Simulation summary

MACE-MPA-0 (machine-learned potential) gives Pb2SnNbO6 (lead tin niobium oxide) (P4/mmm, no. 123) a unit-cell volume (10 atoms) of 140.2 Å³ and a volume per atom of 14.02 Å³.